Calculated properties

[r2SCAN+U] Fe7O9F3 in P1: volume = 10.9 Å3/atom
[r2SCAN+U+rVV10] Ca2FeSeCl4 in P-1: mass per unit volume = 2.78 g cm⁻³
[r2SCAN] KIr2Ge2 in I4/mmm, wavelength: 633, thickness: 10: lowest plasma energy ħω_p over all polarisations = 3.66 eV, ratio of the second-largest to the largest principal plasma energy = 0.78, power reflection coefficient at 633 nm = 41 %, −Re(ε)/Im(ε) at a wavelength of 633 nm = 0.00, CIELAB L* = 70, a* value = 1
[DD-r2SCANH with spin-orbit coupling] CsAgCl2 in P2/m: computed band gap E_g = 6.04 eV; vs measured: CsAgCl2 (Cmcm): optical gap = 4.38 eV (powder, indirect, microcrystals grown with NaCl additive (Na/Ag = 0.5), Tauc plot)
[r2SCAN+U] Fe2O3 in C2/m: largest atom-resolved magnetic moment = 3.99 Bohr magnetons; vs measured: Fe2O3 (α, corundum, R-3c): ordered moment = 5 μB (for Fe, approximate, neutron diffraction)
[HSE06] CsPaO3 in Pm-3m: computed band gap E_g = 4.78 eV
[r2SCAN] Rb2BiAuO4 in P-1: formation energy per atom = -1.16 eV/atom
[r2SCAN+rVV10] NaTa2O4Cl3 in I4/mmm: mass per unit volume = 5.02 g cm⁻³, ΔE vs. competing phases = 89 meV per atom, atomization energy per atom = 5.81 eV/atom